DFT results

Calculations on PtCu5 (space group Cmmm) with r²SCAN yield an elastic stiffness C11 of 231 GPa, an elastic stiffness C12 of 159 GPa, an elastic stiffness C13 of 154 GPa, an elastic stiffness C22 of 218 GPa, an elastic stiffness C23 of 161 GPa and an elastic stiffness C33 of 228 GPa.

Calculations on ScCuGe (space group P-62m) with r²SCAN+rVV10 yield a near-Fermi-level density of states (DOS, window half-width ≈ 0.2 eV) of 0.151 states/eV per atom.

With r²SCAN+U, we obtain for K2Ni(NO3)4 (space group Cc) a heat of formation of -0.9 eV per atom.

With the RPA on formation and cohesion (on r²SCAN's orbitals), we obtain for Hf3BC2 (space group Cmcm) an ACFDT-RPA formation energy of -0.95 eV per atom and a RPA atomization energy per atom of 7.43 eV per atom.

With r²SCAN+rVV10, we obtain for La8As4PSe3 (space group R-3m) a heat of formation of -2.1 eV per atom.

With vdW-DF2, we obtain for SrAg3Si2 (space group P6/mmm) a heat of formation of 0.1 eV per atom.

Calculations on C4H8CuO6 (space group P-1) with r²SCAN+rVV10 yield a Bader volume averaged over Cu sites of 9.2 Å³, a Bader volume averaged over H sites of 4.0 Å³, a Bader volume averaged over C sites of 6.8 Å³ and a Bader volume averaged over O sites of 16.4 Å³.

With r²SCAN, we obtain for Ba3Ag4Au2 (space group C2/m) a mean atoms-in-molecules (AIM) charge on Ba of 1.31 e, a mean atoms-in-molecules (AIM) charge on Ag of -0.52 e and a mean atoms-in-molecules (AIM) charge on Au of -0.93 e.

Calculations on Ba2As6O11 (space group P-1) with r²SCAN yield a V/N of 17 A^3/atom.

Calculations on Co3RhO6 (space group R3) (temperature: 300, grain: 20) with r²SCAN yield a lattice thermal conductivity along the most conductive direction at 300 K (BTE, r2SCAN) of 62.50 W/(m·K), an isotope-pure κph at T = 300 K, averaged over directions (BTE, r2SCAN) of 59.66 W/(m·K), a r2SCAN BTE 4ph share of heat-carrying phonon scattering at T = 300 K of 1.2 %, a phonon MFP at 50% of cumulative κL at 300 K from the Boltzmann transport equation with r2SCAN of 167.3 nm, a r2SCAN-BTE κl ∥ a at 300 K of 58.17 W/(m·K) and a lattice thermal conductivity along the b axis at 300 K (BTE, r2SCAN) of 58.17 W/(m·K).

With r²SCAN+rVV10, we obtain for Ba2OTe (space group Cmcm) (at 300 K) a lattice thermal conductivity along the a axis within a single 100 nm grain of 1.6 W/(m·K), a κL along b in a single 100 nm grain of 1.0 W/(m·K) and a lattice contribution to the thermal conductivity along c within one grain of size 100 nm of 1.0 W/(m·K).

With r²SCAN, we obtain for YNiGa2Al4 (space group P4/mmm) an imaginary dielectric function ε2 (interband only) at 3 eV of 21 and an imaginary dielectric function ε2 (interband only) at 5 eV of 8.9.

Calculations on I-42d ZnGeAs2(100) deposited on P-4m2 AlInP2(001) [zincblende (100)], fit 3 with r²SCAN+rVV10 with HSE06 band edges (remark: not checked against measurements) yield a valence band offset (ZnGeAs2 relative to AlInP2) of 0.81 eV and a conduction band offset (ZnGeAs2 relative to AlInP2) of -0.35 eV.

With r²SCAN+rVV10 with HSE06 band edges, we obtain for Pm-3n V3Sb(110)/F-43m CdS(110) (remark: this method failed a lab check: a barrier's change between two metals on one substrate) an Ec − EF at the interface of 0.38 eV and an EF − Ev at the interface of 1.73 eV.

With MACE-MPA-0 (machine-learned potential), we obtain for MgBeZn2Te4 (space group P3m1) a heat of formation of -0.5 eV per atom.

Calculations on chalcopyrite AgAlS2 (+2% biaxial strain in the (100) plane) with BEEF-vdW yield a strain-induced change in total energy of 3.320 meV atom⁻¹ and a direction-averaged in-plane stress σip (positive for tension) of 1.236 GPa.